Simulation summary

When RuAgBa<sub>2</sub>O<sub>6</sub> (space group Pmmn) is calculated with r2SCAN, the average Ag Bader charge is 0.98 e, the average Ba Bader charge is 1.62 e, the average Ru Bader charge is 2.21 e and the average O Bader charge is -1.07 e.
When CsNaRuCl6 (space group C2) is calculated with r2SCAN+rVV10, the average Cs Bader charge is 0.90 e, the average Na Bader charge is 0.88 e, the average Ru Bader charge is 1.46 e and the average Cl Bader charge is -0.54 e.
When PtLa<sub>2</sub>Ge<sub>3</sub> (space group Fmmm) is calculated with r2SCAN, the average La Bader charge is 1.57 e, the average Pt Bader charge is -1.36 e and the average Ge Bader charge is -0.59 e.
When AlZnSr<sub>4</sub> (space group P4/mmm) is calculated with r2SCAN, the average Sr Bader charge is 1.01 e, the average Zn Bader charge is -2.07 e and the average Al Bader charge is -1.96 e.
When CuYSi (space group P6<sub>3</sub>/mmc) is calculated with r2SCAN, the average Y Bader charge is 1.75 e, the average Cu Bader charge is -0.65 e and the average Si Bader charge is -1.09 e.
When ordered Ag<sub>3</sub>In<sub>0.25</sub>Al<sub>0.75</sub> (space group P4/mmm) is calculated with r2SCAN, the average Ag Bader charge is -0.29 e, the average In Bader charge is 0.44 e and the average Al Bader charge is 1.01 e.
When FeMoTa<sub>4</sub> (space group P4/mmm) is calculated with r2SCAN, the average Ta Bader charge is 0.35 e, the average Mo Bader charge is -0.58 e and the average Fe Bader charge is -0.80 e.
When PdPt4Au2 (space group Cmmm) is calculated with r2SCAN, the average Pd Bader charge is 0.14 e, the average Pt Bader charge is -0.04 e and the average Au Bader charge is 0.02 e.
When ordered Na<sub>0.5</sub>Li<sub>0.5</sub>NO<sub>3</sub> (space group C2/c) is calculated with r2SCAN, the average Na Bader charge is 0.90 e, the average Li Bader charge is 0.93 e, the average N Bader charge is 0.91 e and the average O Bader charge is -0.61 e.
We ran r2SCAN on AlInSr (space group Ima2) and found that its average Sr Bader charge is 1.30 e, its average In Bader charge is -0.93 e and its average Al Bader charge is -0.37 e.
When NiVSe2 (space group P21/m) is calculated with r2SCAN, the average Ni Bader charge is 0.31 e, the average V Bader charge is 1.33 e and the average Se Bader charge is -0.82 e.
We ran r2SCAN+rVV10 on KBSe<sub>4</sub> (space group C2/c) and found that its average K Bader charge is 0.83 e, its average B Bader charge is 0.88 e and its average Se Bader charge is -0.43 e.
We ran r2SCAN+rVV10 on Mn<sub>3</sub>PSe<sub>8</sub> (space group R-3m) and found that its average Mn Bader charge is 1.13 e, its average P Bader charge is 0.52 e and its average Se Bader charge is -0.49 e.
When YPt4Ga2 (space group P42/mnm) is calculated with r2SCAN, the average Y Bader charge is 1.87 e, the average Pt Bader charge is -0.77 e and the average Ga Bader charge is 0.60 e.
When PdCuCsF<sub>5</sub> (space group Imma) is calculated with r2SCAN+U, the average Cs Bader charge is 0.94 e, the average Cu Bader charge is 1.48 e, the average Pd Bader charge is 1.09 e and the average F Bader charge is -0.70 e.
We ran r2SCAN on Zn<sub>2</sub>LaCa<sub>6</sub> (space group C2/m) and found that its average Ca Bader charge is 0.78 e, its average La Bader charge is 0.38 e and its average Zn Bader charge is -2.54 e.
We ran r2SCAN on CuErGe (space group P6<sub>3</sub>mc) and found that its average Er Bader charge is 1.61 e, its average Cu Bader charge is -0.48 e and its average Ge Bader charge is -1.12 e.
When V<sub>3</sub>RbCl<sub>12</sub> (space group P-3) is calculated with r2SCAN+U+rVV10, the average Rb Bader charge is 0.89 e, the average V Bader charge is 1.83 e and the average Cl Bader charge is -0.53 e.
We ran r2SCAN on CrYS<sub>3</sub> (space group Pnma) and found that its average Y Bader charge is 2.04 e, its average Cr Bader charge is 1.39 e and its average S Bader charge is -1.14 e.
When IrBi4Br2 (space group C2/m) is calculated with r2SCAN+rVV10, the average Ir Bader charge is -1.01 e, the average Bi Bader charge is 0.56 e and the average Br Bader charge is -0.61 e.
We ran r2SCAN on SnPd<sub>6</sub>Nb (space group P4/mmm) and found that its average Nb Bader charge is 1.53 e, its average Pd Bader charge is -0.38 e and its average Sn Bader charge is 0.75 e.
When ordered Mg<sub>0.75</sub>Zn<sub>0.25</sub>Pd<sub>3</sub> (space group P4/mmm) is calculated with r2SCAN, the average Mg Bader charge is 1.62 e, the average Pd Bader charge is -0.45 e and the average Zn Bader charge is 0.58 e.
We ran r2SCAN on BeGaAlSe4 (space group I-4) and found that its average Be Bader charge is 1.63 e, its average Ga Bader charge is 1.08 e, its average Al Bader charge is 2.22 e and its average Se Bader charge is -1.23 e.
We ran r2SCAN on Cr<sub>2</sub>InRbO<sub>8</sub> (space group C2/m) and found that its average Rb Bader charge is 0.92 e, its average In Bader charge is 2.10 e, its average Cr Bader charge is 2.21 e and its average O Bader charge is -0.93 e.
We ran r2SCAN+U+rVV10 on CoCaRbCl<sub>5</sub> (space group C2/c) and found that its average Rb Bader charge is 0.88 e, its average Ca Bader charge is 1.60 e, its average Co Bader charge is 1.25 e and its average Cl Bader charge is -0.75 e.
When AuPd<sub>7</sub>As<sub>2</sub> (space group I4/mmm) is calculated with r2SCAN, the average Pd Bader charge is -0.03 e, the average Au Bader charge is -0.19 e and the average As Bader charge is 0.20 e.
When Pd8AgGe2 (space group Immm) is calculated with r2SCAN, the average Pd Bader charge is -0.14 e, the average Ag Bader charge is 0.11 e and the average Ge Bader charge is 0.52 e.
When Rh<sub>7</sub>Sr<sub>3</sub>Si<sub>2</sub> (space group R-3m) is calculated with r2SCAN, the average Sr Bader charge is 1.32 e, the average Rh Bader charge is -0.84 e and the average Si Bader charge is 0.95 e.
We ran r2SCAN on Na3LiRu2O6 (space group C2/m) and found that its average Na Bader charge is 0.87 e, its average Li Bader charge is 0.90 e, its average Ru Bader charge is 1.78 e and its average O Bader charge is -1.18 e.
We ran r2SCAN+U on K2ScU3O11 (space group C2/c) and found that its average K Bader charge is 0.87 e, its average Sc Bader charge is 2.16 e, its average U Bader charge is 2.98 e and its average O Bader charge is -1.17 e.
When Rb<sub>2</sub>Mo<sub>3</sub>O<sub>12</sub>Se (space group P6<sub>3</sub>) is calculated with r2SCAN, the average Rb Bader charge is 0.92 e, the average Mo Bader charge is 2.83 e, the average Se Bader charge is 2.11 e and the average O Bader charge is -1.04 e.
When AlScCO (space group R-3m) is calculated with r2SCAN, the average Sc Bader charge is 1.95 e, the average Al Bader charge is 2.40 e, the average C Bader charge is -2.81 e and the average O Bader charge is -1.54 e.